Simulation summary

We ran r²SCAN on Cs2Li3I5 in C2/m and found that its volume of the unit cell is 790.0 Å³ and its number of formula units Z is 2.
When c-sodium tetrathioantimonate is calculated with GGA-PBE, the volume of the unit cell is 381.1 Å³, the number of atoms in the cell is 16 and the volume per atom is 23.82 Å³.
When MgInBi in F-43m is calculated with r²SCAN, the volume of the unit cell is 351.5 Å³ and the number of formula units Z is 4.
We ran BEEF-vdW on GaAl3N3P in P3m1 and found that its volume of the unit cell is 111.2 Å³ and its number of atoms in the cell is 8.
When Ba2GeSi7O18 in P1 is calculated with r²SCAN, the volume of the unit cell is 420.0 Å³ and the number of formula units Z is 1.
We ran SevenNet-0 (machine-learned potential) on orthorhombic CaCl2 in Pnnm and found that its volume of the unit cell (6 atoms) is 175.9 Å³.
We ran r²SCAN on Ta3Si2N in P4132 and found that its volume of the unit cell (Z = 4) is 326.2 Å³.
We ran r²SCAN on Cs4AuCl3 in Im-3m and found that its volume of the unit cell (16 atoms) is 586.7 Å³.
When MnHgCl2 in C2/m is calculated with WC, the volume of the unit cell (8 atoms) is 175.8 Å³.
When NbWMoSi6 in Imm2 is calculated with GGA-PBE, the volume of the unit cell is 252.2 Å³ and the number of atoms in the cell is 18.
We ran GGA-PBEsol on perovskite magnesium metagermanate in Pnma and found that its volume of the unit cell is 185.3 Å³, its number of formula units Z is 4 and its volume per atom is 9.264 Å³.
We ran GGA-PBE on InGaAlN3 in P3m1 and found that its volume of the unit cell is 153.1 Å³, its number of atoms in the cell is 12 and its volume per atom is 12.76 Å³.
When Li5Sn2 in R-3m is calculated with r²SCAN, the volume of the unit cell (hexagonal axes, 21 atoms) is 378.8 Å³.
We ran r²SCAN+rVV10 on CsNaPbCl6 in P312 and found that its volume of the unit cell (Z = 1) is 313.1 Å³.
We ran r²SCAN on VOF in Pca21 and found that its volume of the unit cell is 128.8 Å³ and its number of atoms in the cell is 12.
When Sr2ZnAs2 in I4/mmm is calculated with rev-vdW-DF2, the volume of the unit cell is 321.2 Å³, the number of formula units Z is 2 and the volume per atom is 32.12 Å³.